Simulation summary

Task: estimate the DFT (r2SCAN) result for Ni₂Ti₃Zn (space group Fd-3m, cubic).
Answer: unit-cell volume 1350 Å³ and number of formula units Z 16

Q: What does revPBE give for GaO₃Sc (space group Pm-3m, cubic)?
A: The unit cell volume is 68.90 Å³ and the number of atoms in the cell is 5.